crystal & space group & theory & result \\
\hline
orthoferrite YbFO & Pnma, #62 & r2SCAN+U & electron mass (along a) 42 m_e \\
K$_{3}$InI$_{4}$ & Cmmm, #65 & r2SCAN+rVV10 & electron mass (along c) 0.33 m_e; electron mass (along a) 0.82 m_e; electron mass (along b) 1.1 m_e \\
AuAlTe$_{2}$ & Ibam, #72 & r2SCAN+rVV10 & electron mass (along c) 0.20 m_e; electron mass (along a) 0.24 m_e; electron mass (along b) 0.36 m_e \\
Cs$_{3}$PtO$_{4}$ & I4/mmm, #139 & r2SCAN meta-GGA & electron mass (in the ab plane) 4.0 m_e; electron mass (along c) 20 m_e \\
Hf2ON2 & P2/c & r2SCAN meta-GGA & electron mass (at 20° from [101]) 1.2 m_e; electron mass (along b) 1.2 m_e; electron mass (at 2° from [10−1]) 1.8 m_e \\
K$_{2}$NaBP$_{2}$ & C2/m, #12 & r2SCAN+rVV10 & electron mass (at 10° from a) 0.80 m_e; electron mass (along b) 1.8 m_e; electron mass (at 10° from the normal to the ab plane) 4.3 m_e \\
NaAgNpCl$_{6}$ & P$\bar{3}$1c, #163 & r2SCAN+rVV10 & electron mass (in the ab plane) 31 m_e; electron mass (along c) 20 m_e \\
SrLaMgRuO6 & Pc & r2SCAN meta-GGA & electron mass (along b) 19 m_e; electron mass (at 16° from a) 21 m_e; electron mass (at 16° from the normal to the ab plane) 28 m_e \\
HgGaPaO$_{5}$ & C2/c, #15 & r2SCAN meta-GGA & electron mass (along b) 0.87 m_e; electron mass (normal to the bc plane) 0.89 m_e; electron mass (along c) 1.2 m_e \\
CaCuAs & P63/mmc & r2SCAN meta-GGA & electron mass (in the ab plane) 0.87 m_e; electron mass (along c) 0.63 m_e \\
CaGe$_{2}$F$_{6}$ & C2/c, #15 & r2SCAN meta-GGA & electron mass (at 11° from a) 1.1 m_e; electron mass (at 11° from the normal to the ab plane) 2.5 m_e; electron mass (along b) 3.9 m_e \\
C$_{10}$H$_{10}$N$_{2}$NiS$_{8}$ & P2$_{1}$/c, #14 & r2SCAN+rVV10 & electron mass (at 8° from c) 1.5 m_e; electron mass (at 8° from the normal to the bc plane) 11 m_e; electron mass (along b) 19 m_e \\